Calculated properties

We ran r²SCAN shifted to the HSE06 gap on Sr6BP5O20 (I-4c2) and found that its photon energy at which the direct absorption coefficient reaches 1 μm⁻¹ is 7.50 eV, its calculated optical absorption onset relative to Eg is 0.90 eV, its photon energy at which the direct absorption coefficient reaches 10 μm⁻¹ is 8.70 eV, its direct absorption coefficient at 589 nm is 0.00 per μm and its ideal solar conversion efficiency of a 0.5 micron thick PV cell without phonon-assisted absorption is 0.0 %.
We ran r²SCAN+U+rVV10 shifted to the HSE06 gap on thallium manganese palladium chloride (Tl3Mn2PdCl9) (P-3m1) and found that its ordinary index no at 589 nm (E ⊥ c) is 2.35 and its refractive index along the c axis at 589 nm is 2.28.
We ran DFT-r2SCAN on scandium indium selenide (Sc4InSe6) (Cmcm) and found that its N_3d(EF) of Sc in states/(eV·Sc atom) is 0.63, its N_5s(EF) of In in states/(eV·In atom) is 0.041, its N_5p(EF) of In in states/(eV·In atom) is 0.069 and its N_4p(EF) of Se in states/(eV·Se atom) is 0.048.
We ran DFT-r2SCAN on intermetallic Y2Pt4ZnAl3 (P-4m2) and found that its atomic volume is 18.1 A^3/atom.
We ran DFT-r2SCAN on zirconium titanium telluride (ZrTiTe) (Pnma) and found that its calculated band gap with SOC is 0.00 eV.
We ran DFT-r2SCAN on Eu3Ga2P4 (C2/c) and found that its shear modulus G is 33.5 GPa, its Young's modulus E is 84.0 GPa, its Poisson's ratio ν is 0.25, its D_calc is 5.64 g/cm^3, its B is 55.8 GPa and its universal anisotropy index A^U is 0.46.
When the point defect H_i in copper niobium sulfide (CuNbS3) (Pnma) (optimal growth conditions for forming the defect) is calculated with r²SCAN with HSE06 band edges, the charge-state +1 formation energy (EF at the VB maximum) is 0.41 eV and the charge-state 0 formation energy (EF at the VB maximum) is 1.32 eV.
When MgAlB14 (Imma) is calculated with DFT-r2SCAN, the ρλ along the worst axis is 62.9 ×10⁻¹⁶ Ω m².
We ran r²SCAN+rVV10 shifted to the HSE06 gap on Li3PSe4 (P-43m) and found that its photon energy at which the direct absorption coefficient reaches 10 μm⁻¹ is 4.08 eV, its direct absorption coefficient at 589 nm is 0.00 per μm and its ideal solar conversion efficiency of a 0.5 micron thick PV cell without phonon-assisted absorption is 0.6 %.
We ran DFT-r2SCAN on intermetallic YCoSn2 (P-1) and found that its 5p orbital population per Sn atom (occupied states) is 2.9 and its band center ε_5p − EF of occupied Sn states is -3.06 eV.
When GeSiO4 (Cc) is calculated with SevenNet-l3i5 (machine-learned potential), the atomic volume is 16.3 A^3/atom.
We ran r²SCAN+SOC on hole-type charge carriers in magnesium scandium hafnium oxide (MgSc2HfO6) (R3) (remark: The holes are so heavy that they may hop rather than move in bands, which the calculation assumes) and found that its Seebeck coefficient (1e+18 cm⁻³ doping, 900 K) is 910 μV K⁻¹, its Seebeck coefficient (1e+19 cm⁻³ doping, 900 K) is 712 μV K⁻¹, its Seebeck coefficient (1e+20 cm⁻³ doping, 900 K) is 513 μV K⁻¹ and its Seebeck coefficient (1e+21 cm⁻³ doping, 900 K) is 314 μV K⁻¹.
We ran DFT-r2SCAN on ruthenium beryllium silicide (RuBeSi) (Fdd2) and found that its bulk modulus is 231 GPa.
When diffusion of interstitial S in ottemannite Sn2S3 (path: the easiest) is calculated with HSE06 on a learned potential's paths, the diffusion energy barrier is 0.51 eV.
When Ir2Rh2FeY2B4 (Fmmm) is calculated with DFT-r2SCAN, the imaginary part of the interband dielectric function at 3 eV is 12 and the imaginary part of the interband dielectric function at 5 eV is 8.8.
When Sr2MgRh2 (Immm) is calculated with DFT-r2SCAN, the plasma energy is 3.84 eV, the rms band velocity at the Fermi level is 5.92 ×10⁵ m/s, the interconnect figure of merit ρλ is 20.4 ×10⁻¹⁶ Ω m², the minimum unscreened plasma frequency is 3.17 eV, the maximum Drude plasma frequency is 4.44 eV and the figure of merit ρλ along the optimal transport axis is 16.8 ×10⁻¹⁶ Ω m².